{"compound": "KCoHfS3", "space_group": "P21/m", "method": "r2SCAN", "cohesive energy per atom with spin-orbit coupling (SOC) [eV/atom]": 4.81}